Computed values

V2RuCoSi2 [Pmn21] | CHGNet 0.3.0 (machine-learned potential) | unit cell volume 154.3 Å³ | number of formula units Z 2
AcHO [R3̄m, #166] | DFT (r2SCAN) | unit cell volume (hexagonal axes, Z = 6) 319.0 Å³
CaO₃Sr₂ [P3̄m1, #164] | SevenNet-0 (machine-learned potential) | unit cell volume 98.73 Å³ | number of atoms in the cell 6
cubic BSb | DFT (r2SCAN) | unit cell volume (Z = 4) 144.6 Å³ | volume per atom 18.07 Å³
N₄NbSc₃ [Cmmm, #65] | vdW-DF3-opt1 | unit cell volume (Z = 2) 174.5 Å³
PbSnO3 [R-3] | PET-OMat-S (machine-learned potential) | unit cell volume (hexagonal axes) 537.2 Å³ | number of atoms in the cell 30
CuSeY₂ [Cmcm, #63] | DFT (r2SCAN) | unit cell volume (16 atoms) 368.3 Å³
delafossite CuLaO₂ [R3̄m, #166] | r2SCAN+rVV10 | unit cell volume (hexagonal axes) 215.0 Å³ | number of atoms in the cell 12 | volume per atom 17.92 Å³
Cl₆FrTl₅ [C2/m, #12] | r2SCAN+rVV10 | unit cell volume 810.5 Å³ | number of atoms in the cell 24 | volume per atom 33.77 Å³
MoN₃W₂ [R32, #155] | PET-MAD-S 1.6 (machine-learned potential) | unit cell volume (hexagonal axes) 181.7 Å³ | number of atoms in the cell 18 | volume per atom 10.09 Å³
Cd₂PPbSb₃Sn [P1, #1] | PET-OMat-S (machine-learned potential) | unit cell volume 274.4 Å³ | number of formula units Z 1
AgInS2 [Pmn21] | SevenNet-l3i5 (machine-learned potential) | unit cell volume 206.4 Å³ | number of atoms in the cell 8 | volume per atom 25.80 Å³
AlN [F-43m] | DFT-PBEsol | unit cell volume 83.89 Å³ | number of atoms in the cell 8
HfZrCN [R3m] | DFT-PBEsol | unit cell volume (hexagonal axes, Z = 3) 144.7 Å³
CsAu [Pm-3m] | PET-MAD-S 1.6 (machine-learned potential) | unit cell volume (2 atoms) 77.01 Å³ | volume per atom 38.51 Å³
MgO₃Sn [P4mm, #99] | PBE+D3(BJ) | unit cell volume (Z = 1) 69.51 Å³ | volume per atom 13.90 Å³
Ga2NAs [P3m1] | PET-MAD-S 1.6 (machine-learned potential) | unit cell volume (Z = 1) 66.79 Å³
Mg7Al [P-6m2] | vdW-DF-cx | unit cell volume 176.2 Å³ | number of atoms in the cell 8
Ga2AlAs3 [I-4m2] | hybrid DFT (HSE06) | unit cell volume (12 atoms) 275.3 Å³
Al₃As₂P [P3m1, #156] | DFT-PBEsol | unit cell volume 132.3 Å³ | number of atoms in the cell 6 | volume per atom 22.04 Å³
B₂Li₃LuO₆ [P2₁/c, #14] | DFT (r2SCAN) | unit cell volume (24 atoms) 243.4 Å³
Co₂NbNi₂Rh [Imm2, #44] | DFT (r2SCAN) | unit cell volume 146.5 Å³ | number of formula units Z 2 | volume per atom 12.21 Å³
PdTa₅ [P1̄, #2] | EAM (force field) | unit cell volume 107.5 Å³ | number of atoms in the cell 6
Br₂Ca [Pnma, #62] | hybrid DFT (HSE06) | unit cell volume 421.6 Å³ | number of formula units Z 4
CdCsLuTe₃ [Cmcm, #63] | r2SCAN+rVV10 | unit cell volume 865.9 Å³ | number of atoms in the cell 24
AsGa₂P [C2/m, #12] | MACE-MPA-0 (machine-learned potential) | unit cell volume 354.3 Å³ | number of formula units Z 4 | volume per atom 22.14 Å³
As₂F₂O₆Ti [P3̄m1, #164] | HSE06+D3 | unit cell volume 156.6 Å³ | number of formula units Z 1 | volume per atom 14.24 Å³
Al₂HfIr [Cmcm, #63] | DFT (r2SCAN) | unit cell volume (Z = 4) 268.3 Å³ | volume per atom 16.77 Å³
Be4Sb5I [I-4] | r2SCAN+rVV10 | unit cell volume 501.4 Å³ | number of formula units Z 2
Pb4Si4Ge3C5 [Imm2] | DFT (r2SCAN) | unit cell volume (32 atoms) 599.6 Å³ | volume per atom 18.74 Å³
CPtSc [F4̄3m, #216] | DFT (r2SCAN) | unit cell volume 165.1 Å³ | number of formula units Z 4
AsCaFMn [P4/nmm, #129] | DFT (r2SCAN) | unit cell volume 139.4 Å³ | number of atoms in the cell 8